Computed values

We ran r2SCAN meta-GGA on Pt$_{3}$Rh$_{3}$V$_{2}$ in #187 and found that its imaginary part of the interband dielectric function at 0.5 eV is 87, its imaginary part of the interband dielectric function at 0.75 eV is 59, its imaginary part of the interband dielectric function at 1 eV is 45, its imaginary part of the interband dielectric function at 1.25 eV is 49, its imaginary part of the interband dielectric function at 1.5 eV is 52 and its imaginary part of the interband dielectric function at 2 eV is 60.
We ran r2SCAN meta-GGA on Cu in P6/mmm and found that its imaginary part of the interband dielectric function at 3 eV is 6.6 and its imaginary part of the interband dielectric function at 5 eV is 6.4.
We ran r2SCAN meta-GGA on Au$_{2}$YLa$_{3}$ in #26 and found that its imaginary part of the interband dielectric function at 0.5 eV is 46, its imaginary part of the interband dielectric function at 0.75 eV is 39, its imaginary part of the interband dielectric function at 1 eV is 38, its imaginary part of the interband dielectric function at 1.25 eV is 34, its imaginary part of the interband dielectric function at 1.5 eV is 30 and its imaginary part of the interband dielectric function at 2 eV is 20.
When Zn$_{2}$Zr$_{6}$Hf in #2 is calculated with r2SCAN meta-GGA, the imaginary part of the interband dielectric function at 0.5 eV is 121, the imaginary part of the interband dielectric function at 0.75 eV is 75, the imaginary part of the interband dielectric function at 1 eV is 53, the imaginary part of the interband dielectric function at 1.25 eV is 38, the imaginary part of the interband dielectric function at 1.5 eV is 31 and the imaginary part of the interband dielectric function at 2 eV is 22.
When PtFe in #141 is calculated with r2SCAN meta-GGA, the imaginary part of the interband dielectric function at 0.5 eV is 45, the imaginary part of the interband dielectric function at 0.75 eV is 47, the imaginary part of the interband dielectric function at 1 eV is 41, the imaginary part of the interband dielectric function at 1.25 eV is 27, the imaginary part of the interband dielectric function at 1.5 eV is 25 and the imaginary part of the interband dielectric function at 2 eV is 23.
We ran r2SCAN meta-GGA on Al$_{2}$GaRh in #63 and found that its imaginary part of the interband dielectric function at 3 eV is 21 and its imaginary part of the interband dielectric function at 5 eV is 11.
When Mo$_{3}$V$_{2}$Nb$_{3}$ in #71 is calculated with r2SCAN meta-GGA, the imaginary part of the interband dielectric function at 3 eV is 19 and the imaginary part of the interband dielectric function at 5 eV is 17.
We ran r2SCAN meta-GGA on AuAgPt$_{2}$Ca$_{4}$ in #166 and found that its imaginary part of the interband dielectric function at 3 eV is 7.2 and its imaginary part of the interband dielectric function at 5 eV is 4.0.
When Zn$_{15}$Ag$_{2}$Ca$_{2}$ in #166 is calculated with r2SCAN meta-GGA, the imaginary part of the interband dielectric function at 0.5 eV is 112, the imaginary part of the interband dielectric function at 0.75 eV is 74, the imaginary part of the interband dielectric function at 1 eV is 54, the imaginary part of the interband dielectric function at 1.25 eV is 37, the imaginary part of the interband dielectric function at 1.5 eV is 28 and the imaginary part of the interband dielectric function at 2 eV is 20.
When Ca$_{5}$Sb$_{3}$O in #140 is calculated with r2SCAN+rVV10, the imaginary part of the interband dielectric function at 0.5 eV is 2.6, the imaginary part of the interband dielectric function at 0.75 eV is 0.26, the imaginary part of the interband dielectric function at 1 eV is 0.74, the imaginary part of the interband dielectric function at 1.25 eV is 1.7, the imaginary part of the interband dielectric function at 1.5 eV is 2.6 and the imaginary part of the interband dielectric function at 2 eV is 5.0.
We ran r2SCAN meta-GGA on TiPt9In2 in P4/mmm and found that its imaginary part of the interband dielectric function at 0.5 eV is 30, its imaginary part of the interband dielectric function at 0.75 eV is 41, its imaginary part of the interband dielectric function at 1 eV is 35, its imaginary part of the interband dielectric function at 1.25 eV is 36, its imaginary part of the interband dielectric function at 1.5 eV is 40 and its imaginary part of the interband dielectric function at 2 eV is 43.
We ran r2SCAN meta-GGA on CaCu2Zn4 in I4/mmm and found that its imaginary part of the interband dielectric function at 3 eV is 14 and its imaginary part of the interband dielectric function at 5 eV is 5.1.
When GaPdRhNi in #216 is calculated with r2SCAN meta-GGA, the imaginary part of the interband dielectric function at 0.5 eV is 47, the imaginary part of the interband dielectric function at 0.75 eV is 26, the imaginary part of the interband dielectric function at 1 eV is 28, the imaginary part of the interband dielectric function at 1.25 eV is 29, the imaginary part of the interband dielectric function at 1.5 eV is 25 and the imaginary part of the interband dielectric function at 2 eV is 27.
When Zn$_{3}$AgNi$_{2}$ in #123 is calculated with r2SCAN meta-GGA, the imaginary part of the interband dielectric function at 3 eV is 12 and the imaginary part of the interband dielectric function at 5 eV is 7.5.
When Al$_{4}$PtRhY$_{2}$ in #38 is calculated with r2SCAN meta-GGA, the imaginary part of the interband dielectric function at 0.5 eV is 48, the imaginary part of the interband dielectric function at 0.75 eV is 35, the imaginary part of the interband dielectric function at 1 eV is 24, the imaginary part of the interband dielectric function at 1.25 eV is 16, the imaginary part of the interband dielectric function at 1.5 eV is 20 and the imaginary part of the interband dielectric function at 2 eV is 18.
When AlIrZr$_{2}$ in #11 is calculated with r2SCAN meta-GGA, the imaginary part of the interband dielectric function at 0.5 eV is 56, the imaginary part of the interband dielectric function at 0.75 eV is 36, the imaginary part of the interband dielectric function at 1 eV is 31, the imaginary part of the interband dielectric function at 1.25 eV is 32, the imaginary part of the interband dielectric function at 1.5 eV is 27 and the imaginary part of the interband dielectric function at 2 eV is 19.
We ran r2SCAN+rVV10 on AuSiTe in #12 and found that its imaginary part of the interband dielectric function at 3 eV is 12 and its imaginary part of the interband dielectric function at 5 eV is 7.2.
When InGa4Bi in P6/mmm is calculated with r2SCAN meta-GGA, the imaginary part of the interband dielectric function at 3 eV is 13 and the imaginary part of the interband dielectric function at 5 eV is 2.6.
We ran r2SCAN meta-GGA on SnPtPd in #194 and found that its imaginary part of the interband dielectric function at 3 eV is 11 and its imaginary part of the interband dielectric function at 5 eV is 8.4.
We ran r2SCAN meta-GGA on Pt$_{3}$Sr$_{2}$Ge$_{5}$ in #72 and found that its imaginary part of the interband dielectric function at 3 eV is 10 and its imaginary part of the interband dielectric function at 5 eV is 8.4.
We ran r2SCAN meta-GGA on Rh$_{2}$CoMg in #123 and found that its imaginary part of the interband dielectric function at 3 eV is 12 and its imaginary part of the interband dielectric function at 5 eV is 4.9.
We ran r2SCAN meta-GGA on BaIr2Zn2 in I4/mmm and found that its imaginary part of the interband dielectric function at 3 eV is 19 and its imaginary part of the interband dielectric function at 5 eV is 5.7.
When Ag$_{8}$Ca in #139 is calculated with r2SCAN meta-GGA, the imaginary part of the interband dielectric function at 3 eV is 1.6 and the imaginary part of the interband dielectric function at 5 eV is 4.5.
We ran r2SCAN meta-GGA on GaZn$_{3}$Ir$_{2}$Ca$_{2}$ in #8 and found that its imaginary part of the interband dielectric function at 3 eV is 8.7 and its imaginary part of the interband dielectric function at 5 eV is 4.0.
We ran r2SCAN meta-GGA on Sn$_{3}$GaIr$_{4}$Sr$_{2}$ in #115 and found that its imaginary part of the interband dielectric function at 0.5 eV is 60, its imaginary part of the interband dielectric function at 0.75 eV is 52, its imaginary part of the interband dielectric function at 1 eV is 38, its imaginary part of the interband dielectric function at 1.25 eV is 25, its imaginary part of the interband dielectric function at 1.5 eV is 21 and its imaginary part of the interband dielectric function at 2 eV is 16.
When Zn$_{5}$Zr$_{4}$La in #123 is calculated with r2SCAN meta-GGA, the imaginary part of the interband dielectric function at 0.5 eV is 56, the imaginary part of the interband dielectric function at 0.75 eV is 37, the imaginary part of the interband dielectric function at 1 eV is 31, the imaginary part of the interband dielectric function at 1.25 eV is 28, the imaginary part of the interband dielectric function at 1.5 eV is 26 and the imaginary part of the interband dielectric function at 2 eV is 24.
When AgZrMg$_{4}$ in #123 is calculated with r2SCAN meta-GGA, the imaginary part of the interband dielectric function at 0.5 eV is 62, the imaginary part of the interband dielectric function at 0.75 eV is 51, the imaginary part of the interband dielectric function at 1 eV is 46, the imaginary part of the interband dielectric function at 1.25 eV is 28, the imaginary part of the interband dielectric function at 1.5 eV is 23 and the imaginary part of the interband dielectric function at 2 eV is 26.
We ran r2SCAN meta-GGA on La2GeSi3 in Imm2 and found that its imaginary part of the interband dielectric function at 0.5 eV is 73, its imaginary part of the interband dielectric function at 0.75 eV is 48, its imaginary part of the interband dielectric function at 1 eV is 30, its imaginary part of the interband dielectric function at 1.25 eV is 25, its imaginary part of the interband dielectric function at 1.5 eV is 22 and its imaginary part of the interband dielectric function at 2 eV is 16.
When Ni$_{2}$CoMn in #123 is calculated with r2SCAN meta-GGA, the imaginary part of the interband dielectric function at 0.5 eV is 18, the imaginary part of the interband dielectric function at 0.75 eV is 22, the imaginary part of the interband dielectric function at 1 eV is 23, the imaginary part of the interband dielectric function at 1.25 eV is 24, the imaginary part of the interband dielectric function at 1.5 eV is 21 and the imaginary part of the interband dielectric function at 2 eV is 19.
We ran r2SCAN meta-GGA on Sr2Zn7Si in P-4m2 and found that its imaginary part of the interband dielectric function at 0.5 eV is 87, its imaginary part of the interband dielectric function at 0.75 eV is 47, its imaginary part of the interband dielectric function at 1 eV is 26, its imaginary part of the interband dielectric function at 1.25 eV is 19, its imaginary part of the interband dielectric function at 1.5 eV is 14 and its imaginary part of the interband dielectric function at 2 eV is 20.
We ran r2SCAN+rVV10 on PtAu2Bi4 in Cmmm and found that its imaginary part of the interband dielectric function at 3 eV is 13 and its imaginary part of the interband dielectric function at 5 eV is 7.7.
We ran r2SCAN meta-GGA on SrAu2Si in Cmcm and found that its imaginary part of the interband dielectric function at 0.5 eV is 35, its imaginary part of the interband dielectric function at 0.75 eV is 30, its imaginary part of the interband dielectric function at 1 eV is 29, its imaginary part of the interband dielectric function at 1.25 eV is 22, its imaginary part of the interband dielectric function at 1.5 eV is 18 and its imaginary part of the interband dielectric function at 2 eV is 13.